* BeZnS2 (P3m1, trigonal): DFT-PBEsol mean electron effective mass 0.50 m_e
* alpha-quartz SiO2 (P3121, trigonal), -1% (0001) biaxial strain: mBJ mean electron effective mass 0.57 m_e; vs experiment: SiO2 (amorphous): electron mass = 0.5 m_e (film, tunnelling effective mass, thermally grown thin oxide, Fowler-Nordheim tunnelling)